According to DFT-r2SCAN, Hf2Sc8N9 [R-3m, no. 166] has a unit cell volume (hexagonal axes) of 685.1 Å³ and a number of atoms in the cell of 57.
At the DFT-PBEsol level, Sn3Si2 [R3m, no. 160] shows a unit cell volume (hexagonal axes) of 852.9 Å³ and a number of formula units Z of 6.